compound; space group; functional; result
CrMoC2; R-3m, rhombohedral; PBE; "unit cell volume (hexagonal axes) 115.2 Å³; number of atoms in the cell 12"
Pd6PbBi; P4/mmm, tetragonal; r²SCAN; unit cell volume (8 atoms) 136.4 Å³
MgCuIn4S8; F-43m, cubic; LDA; unit cell volume (Z = 4) 1173 Å³
Ti2AuZnSb3; P2_1/m, monoclinic; r²SCAN+rVV10; "unit cell volume (Z = 8) 1128 Å³; volume per atom 20.14 Å³"
TaMnSi2; P2_1, monoclinic; r²SCAN; "unit cell volume 115.6 Å³; number of formula units Z 2; volume per atom 14.45 Å³"
Co3Mn; Pm-3m, cubic; PET-OMat-S (machine-learned potential); "unit cell volume 41.34 Å³; number of formula units Z 1; volume per atom 10.34 Å³"
Na2HgSiS2Se2; C2, monoclinic; PET-OMAD-S+D3(BJ) (machine-learned potential); "unit cell volume 350.0 Å³; number of formula units Z 2"
MoGa2; Fddd, orthorhombic; r²SCAN; unit cell volume (Z = 8) 363.4 Å³
PdInSn2; P-3m1, trigonal; PBEsol; "unit cell volume (4 atoms) 94.02 Å³; volume per atom 23.51 Å³"
BaZn2Ge2; I4/mmm, tetragonal; HISS+SOC; unit cell volume (10 atoms) 215.2 Å³
HgSbS3; P-1, triclinic; LDA; "unit cell volume (10 atoms) 237.9 Å³; volume per atom 23.79 Å³"
NbAl2Ga; I-4m2, tetragonal; MACE-MPA-0 (machine-learned potential); unit cell volume (Z = 2) 123.7 Å³
K2S3; Cmc2_1, orthorhombic; PBEsol; "unit cell volume 523.3 Å³; number of formula units Z 4; volume per atom 26.16 Å³"
Li2CoAl3; P-3m1, trigonal; r²SCAN; "unit cell volume 77.10 Å³; number of atoms in the cell 6"
ZrS; F-43m, cubic; GFN1-xTB (tight binding); "unit cell volume 207.6 Å³; number of atoms in the cell 8"
BaCaO2; P4/mmm, tetragonal; TM; "unit cell volume 72.01 Å³; number of atoms in the cell 4"
thortveitite-type Mn2P2O7; C2/m; PBEsol; "unit cell volume (Z = 2) 249.9 Å³; volume per atom 11.36 Å³"
Zr2P2TeSe; Imm2, orthorhombic; PET-OMat-S (machine-learned potential); "unit cell volume 247.2 Å³; number of formula units Z 2; volume per atom 20.60 Å³"
YInH6; R-3m, rhombohedral; GAM; "unit cell volume (hexagonal axes) 250.2 Å³; number of formula units Z 3"
C3Si5; Cmm2, orthorhombic; PBEsol; unit cell volume (Z = 2) 195.9 Å³
Fe3MnNi12; P4/mmm, tetragonal; PBEsol; unit cell volume (Z = 1) 170.7 Å³
Cu2P; Fm-3m, cubic; HSE06; "unit cell volume (12 atoms) 165.4 Å³; volume per atom 13.79 Å³"
Li4NbO5; P-1, triclinic; r²SCAN; unit cell volume (Z = 2) 185.4 Å³
TiMoN; I-4m2, tetragonal; r²SCAN; unit cell volume (Z = 4) 142.6 Å³